vdW-DF3-opt2 run on BaGa₄Se₇ (space group #7) finished: volume of the unit cell (24 atoms) = 632.4 Å³
HSE06 run on SrSnSi₅N₈ (space group #31) finished: volume of the unit cell (Z = 2) = 364.2 Å³, volume per atom = 12.14 Å³
SevenNet-0 (machine-learned potential) run on Co₈Rh₃ (space group #12) finished: volume of the unit cell (22 atoms) = 258.3 Å³
LDA run on CuSnO₂ (space group #99) (remark: doubtful: it relaxed to a cell whose proportions differ from the given one's by over 8%) finished: volume of the unit cell = 54.64 Å³, number of atoms in the cell = 4, volume per atom = 13.66 Å³
B3LYP run on hexagonal perovskite Ba₅Ta₄O₁₅ finished: volume of the unit cell = 356.2 Å³, number of formula units Z = 1
EAM (force field) run on TiW₃ (space group #65) finished: volume of the unit cell = 130.2 Å³, number of formula units Z = 2
r²SCAN run on La₅Sb₃As (space group #193) finished: volume of the unit cell (Z = 2) = 565.7 Å³
PBEsol run on ScTi₂Co (space group #11) finished: volume of the unit cell (Z = 2) = 131.0 Å³, volume per atom = 16.38 Å³
PET-OMat-S (machine-learned potential) run on VIrGa (space group #189) finished: volume of the unit cell = 128.6 Å³, number of atoms in the cell = 9, volume per atom = 14.29 Å³
PBEsol run on LaNiGe (space group #194) finished: volume of the unit cell = 123.1 Å³, number of atoms in the cell = 6
r²SCAN run on ScSeTe (space group #2) finished: volume of the unit cell (6 atoms) = 160.4 Å³, volume per atom = 26.74 Å³
LDA run on TiNb₃S₆ (space group #182) finished: volume of the unit cell (Z = 2) = 340.4 Å³, volume per atom = 17.02 Å³
r²SCAN run on cubic K₂LiAlH₆ finished: volume of the unit cell = 467.7 Å³, number of formula units Z = 4
r2SCAN+rVV10 run on L11 PtPd (space group R-3m) finished: volume of the unit cell (hexagonal axes) = 89.21 Å³, number of atoms in the cell = 6, volume per atom = 14.87 Å³
r²SCAN run on ordered Sr₀.₅Ca₀.₅B₆ (space group #123) finished: volume of the unit cell = 144.3 Å³, number of atoms in the cell = 14
r²SCAN run on NaCa6GdF16 (space group Cm) finished: volume of the unit cell = 595.2 Å³, number of formula units Z = 2